## antifluorite Rb₂O, hole-type charge carriers
HSE06+SOC results
thermoelectric power at 900 K and a carrier density of 1e+18 cm⁻³: 929 μV K⁻¹
thermoelectric power at 900 K and a carrier density of 1e+19 cm⁻³: 730 μV K⁻¹
thermoelectric power at 900 K and a carrier density of 1e+20 cm⁻³: 532 μV K⁻¹
thermoelectric power at 900 K and a carrier density of 1e+21 cm⁻³: 334 μV K⁻¹

## kyanite (Al₂SiO₅), vanadium substitutional on Al, 2i position, fractional coordinates 0.45, 0.7, 0.7
r²SCAN with HSE06 band edges results
number of unpaired electrons (q = +2): 0.00
number of unpaired electrons (q = +1): 1
number of unpaired electrons (q = 0): 2
number of unpaired electrons (q = -1): 3

## CaGaN in P4/nmm
phonons alone in r²SCAN, at 300 K results
conduction-electron mean free path at room temperature calculated with r2SCAN plus any correction for spin-orbit interaction: 17.8 nm
phonon contribution to the electrical resistivity at room temperature: 14.10 uOhm cm

## PtCo in Pmma
PBEsol results
minority-spin electron-phonon coupling constant λ: 0.44
λ_tr (minority spin): 0.52

## ZnCu₁₄Au in Amm2, neutral Cᵢ center, 48-atom cell, chemical potentials of the pure elements
LDA results
remark: doubtful: it includes the strain energy of another functional's geometry
energy of formation: 2.04 eV

## In₅Ba₂P₅ in Pnma, V_P center, growth environment most conducive to this defect, lattice site 4c (0.38, 0.25, 0.51)
r²SCAN+rVV10 with HSE06 band edges results
ΔE_f(q = +1) with the Fermi energy at the VBM: 1.36 eV

## AlGa₂As₂P in P3m1
GAM results
remark: without LO-TO splitting
highest optical phonon frequency at Γ: 389 cm⁻¹

## PuHg₂CsBr₈ in P1̄
r²SCAN+rVV10 results
net magnetic moment μ: 0.42 μ_B/atom

## GaIrNiLa₂ in P4/nmm
r²SCAN results
number of 5d electrons per lanthanum atom in filled states: 2.1
band center ε_5d − E_F of occupied La states: -2.37 eV
number of 4f electrons per lanthanum atom in filled states: 0.2
band center ε_4f − E_F of occupied La states: -1.90 eV
number of 3d electrons per nickel atom in filled states: 8.8
band center ε_3d − E_F of occupied Ni states: -1.89 eV

## Ge₂N₂O in Cmc2₁, +3% uniaxial deformation along [010], cell otherwise fixed
LDA results
computed lowest direct bandgap: 2.726 eV

## InZn₂La in Cmcm
r²SCAN results
formation enthalpy: -0.49 eV per atom

## Ag₂RbF₇ in C2/c
r²SCAN results
m_e* at 15° from a: 1.4 m_e
effective electron mass at 15° to the ab-plane normal: 19 m_e